| Compound | Symmetry | Case | Theory | Formation energy [eV] |
|---|---|---|---|---|
| CuGa3As2Te2 | P-4m2 | neutral Cu vacancy, Cu-rich | DFT-r2SCAN | 0.08 |
| In<sub>2</sub>BiSe | #141 | V<sub>Se</sub><sup>0</sup>, selenium-rich environment | r2SCAN+rVV10 | 1.91 |